Compound  System  Method  Remark  Donor level (0/+) above Ev [eV]  Donor level (0/+) below Ec [eV]
β-K2CO3  interstitial Li (Li(i))  r2SCAN with HSE06 band edges  further charges may be stable  4.98  0.81